First-principles data

PBEsol predicts that LiAl2BiO6 in R3 (remark: doubtful) has a total (electronic + ionic) dielectric constant of 13.
HSE06 predicts that LuAlO3 in P63/mmc has a total (electronic + ionic) dielectric constant of 14. In experiments on LuAlO3 (hexagonal), the static permittivity is 10 (film, accumulation capacitance).
r2SCAN+U and HSE06 gives AgCoF3 in P-1 a total (electronic + ionic) dielectric constant of 7.
r²SCAN gives TaSrAsO6 in P312 a total (electronic + ionic) dielectric constant of 14.
r²SCAN predicts that LiScSiO4 in Pnma has a total (electronic + ionic) dielectric constant of 11.
PBEsol gives Bi2LuYO8 in C2 (periodic 1/1 multilayer) (remark: doubtful) a total (electronic + ionic) dielectric constant of 22.
PBEsol gives LiNaS in P42/mmc a total (electronic + ionic) dielectric constant of 13.
r²SCAN gives BaMo2O12P2 in P21/c a total (electronic + ionic) dielectric constant of 11.
PBEsol predicts that ordered K0.5Rb1.5ZnSe2 in Cm has a total (electronic + ionic) dielectric constant of 9.
r²SCAN predicts that strontium gallate (SrGa2O4) in C2 has a total (electronic + ionic) dielectric constant of 13. As measured, SrGa2O4 (P21/c) has a static permittivity of 9.2 (ceramic, microwave frequency, sintered at 1275 C).
r²SCAN gives TiAg2MgS4 in I-42m a total (electronic + ionic) dielectric constant of 10.
r²SCAN gives SrB2O4 in Pbcn a total (electronic + ionic) dielectric constant of 6.